We ran r2SCAN on Ga2PtMgCa (space group Imm2) and found that its mean atoms-in-molecules (AIM) basin volume for Ca is 14.4 Å3, its mean atoms-in-molecules (AIM) basin volume for Mg is 6.5 Å3, its mean atoms-in-molecules (AIM) basin volume for Pt is 32.2 Å3 and its mean atoms-in-molecules (AIM) basin volume for Ga is 23.8 Å3.
When Al2CuFe (space group P4/mmm) is calculated with r2SCAN, the mean atoms-in-molecules (AIM) basin volume for Fe is 19.1 Å3, the mean atoms-in-molecules (AIM) basin volume for Cu is 17.1 Å3 and the mean atoms-in-molecules (AIM) basin volume for Al is 6.7 Å3.